DFT results

[r2SCAN] La5Ru2Sn (I4/mcm, no. 140): closest La–Ru contact distance = 2.84 Å, closest La–Sn contact distance = 3.46 Å
[r2SCAN] BaZn13 (Fm-3c, no. 226): imaginary part of the interband dielectric function at 3 eV = 19, imaginary part of the interband dielectric function at 5 eV = 4.0
[r2SCAN+rVV10] RbZnBr3 (Cmc21, no. 36): ΔHf = -1.4 eV per atom
[r2SCAN] Mo2Cr3C2 (C2/m, no. 12): colour parameter L* = 81, color coordinate a* = 1, b* value = 1, C* (CIELAB color) = 2
[r2SCAN+rVV10 shifted to the HSE06 gap] CsCl2 (I4/mmm, no. 139): calculated absorption onset relative to the band gap = 0.00 eV, photon energy at which the direct absorption coefficient reaches 10 μm⁻¹ = 3.23 eV, direct contribution to the absorption coefficient at 589 nm = 0.00 per μm, maximum theoretical PV efficiency for a 0.5-micrometer-thick absorber (direct absorption only) = 2.7 %
[r2SCAN+rVV10] KLiZrTe3 (P21/m, no. 11): average QTAIM charge of K = 0.81 e, average QTAIM charge of Li = 0.86 e, average QTAIM charge of Zr = 1.84 e, average QTAIM charge of Te = -1.17 e
[r2SCAN+rVV10] TlSe-type InGaSe2: mean In Bader volume = 25.2 Å³, mean Ga Bader volume = 14.0 Å³, mean Se Bader volume = 31.0 Å³
[r2SCAN] Mg3Ni4Ge4 (Immm, no. 71): plasma frequency ωp = 4.52 eV, Fermi velocity vF (rms) = 5.42 ×10⁵ m/s, bulk resistivity × electron mean free path = 14.1 ×10⁻¹⁶ Ω m², lowest plasma frequency ωp = 4.02 eV, largest principal plasma frequency = 5.33 eV, ρ × λ (best axis) = 10.9 ×10⁻¹⁶ Ω m²
[r2SCAN] Mn2FeRu (F-43m): d ln M/d ln V = 0.72
[LDA] Pd4Se (P-421c, no. 114), under biaxial strain of -3% in the (001) plane: electronic DOS in a window of about ±0.2 eV centered on the Fermi energy = 0.416 states/eV per atom, E_strained − E_unstrained = 12.29 meV/atom, average in-plane stress (tensile positive) = -3.990 GPa
[r2SCAN] Al2Hf3N5 (R3m, no. 160): ΔHf = -1.7 eV per atom
[HSE06 with spin–orbit coupling] AgAlSeS (Cc, no. 9), holes: maximum power factor divided by relaxation time at 300 K = 24 ×10¹⁰ W/(m K² s), maximum power factor divided by relaxation time at 600 K = 36 ×10¹⁰ W/(m K² s), maximum power factor divided by relaxation time at 900 K = 38 ×10¹⁰ W/(m K² s)